First-principles data

When rhombohedral BAsO₃ (space group #161) is calculated with DFT (r2SCAN), the unit cell volume (hexagonal axes) is 413.1 Å³, the number of formula units Z is 6 and the volume per atom is 13.77 Å³.
We ran DFT (r2SCAN) on RbCd2BO3Cl2 (space group R32) and found that its unit cell volume (hexagonal axes) is 688.4 Å³ and its number of formula units Z is 3.
When monoclinic BaLa₂Ti₃O₁₀ (space group #11) is calculated with DFT (r2SCAN), the unit cell volume is 854.4 Å³ and the number of formula units Z is 4.
When hexagonal Pd₆GeSi₂ (space group #174) is calculated with DFT-PBE, the unit cell volume (Z = 1) is 133.0 Å³.
When Sr5Sn2Ge (space group P21/c) is calculated with DFT (r2SCAN), the unit cell volume is 2403 Å³ and the number of formula units Z is 8.
We ran DFT (r2SCAN) on cubic Ti₆Fe₇Al₁₇ (space group #225) and found that its unit cell volume (120 atoms) is 1697 Å³ and its volume per atom is 14.14 Å³.
We ran DFT-PBEsol on monoclinic HfZrTi₂O₈ (space group #6) and found that its unit cell volume is 220.4 Å³ and its number of formula units Z is 1.
When trigonal BaSrIn₄Sb₄ (space group #164) is calculated with DFT-PBE, the unit cell volume is 360.3 Å³ and the number of formula units Z is 1.
When NaAsF6 (space group R-3) is calculated with r2SCAN+rVV10, the unit cell volume (hexagonal axes, 24 atoms) is 305.5 Å³.
When cubic GaSb (space group #225) is calculated with SG4, the unit cell volume (Z = 4) is 182.8 Å³ and the volume per atom is 22.85 Å³.
We ran DFT (r2SCAN) on tetragonal CsRbCu₂F₆ (space group #97) and found that its unit cell volume is 306.2 Å³ and its number of formula units Z is 2.
We ran rigid-ion Morse (force field) on monoclinic Mg₃Zn₅O₈ (space group #6) and found that its unit cell volume is 188.6 Å³ and its number of formula units Z is 1.
We ran PET-OMat-S (machine-learned potential) on trigonal WAlC₂ (space group #156) and found that its unit cell volume (Z = 1) is 51.18 Å³.
When monoclinic La₃Y₃Bi₃Te₂Se (space group #8) is calculated with DFT (r2SCAN), the unit cell volume is 767.9 Å³ and the number of atoms in the cell is 24.
We ran DFT (LDA) on Sc2AlInGa2N6 (space group C2) and found that its unit cell volume (Z = 2) is 243.1 Å³.
We ran r2SCANh on CuAu-I-type MnPt and found that its unit cell volume (2 atoms) is 29.74 Å³.
We ran DFT (r2SCAN) on orthorhombic WMo (space group #67) and found that its unit cell volume is 126.7 Å³ and its number of atoms in the cell is 8.
When Zr2Co2Al (space group Immm) is calculated with r2SCAN+rVV10, the unit cell volume is 157.2 Å³ and the number of formula units Z is 2.
We ran DFT (r2SCAN) on Zr5Bi3P (space group P63/mcm) and found that its unit cell volume is 400.5 Å³, its number of atoms in the cell is 18 and its volume per atom is 22.25 Å³.
When trigonal CsKCdS₂ (space group #156) is calculated with DFT (r2SCAN), the unit cell volume is 163.4 Å³ and the number of formula units Z is 1.
We ran PET-OMat-S (machine-learned potential) on tetragonal InGa₂Bi₃ (space group #119) and found that its unit cell volume (12 atoms) is 431.8 Å³.
When RbRuOF4 (space group P4/mmm) is calculated with DFT (r2SCAN), the unit cell volume (Z = 1) is 122.4 Å³.
When monoclinic Co₂Zr₂TaN₅ (space group #8) is calculated with DFT (r2SCAN), the unit cell volume is 221.2 Å³ and the number of atoms in the cell is 20.
We ran PET-MAD-S 1.6 (machine-learned potential) on Cu3InGa2S3Se3 (space group P31m) and found that its unit cell volume is 256.1 Å³ and its number of atoms in the cell is 12.